{"formula": "Pr2AlSb4", "sg": "No. 115", "xc": "r2SCAN+rVV10", "remark": "4f moments left out", "magnetic moment [μB per atom]": 0.00}
{"formula": "ThNiSi", "sg": "No. 109", "xc": "DFT-r2SCAN", "magnetic moment [μB per atom]": 0.00}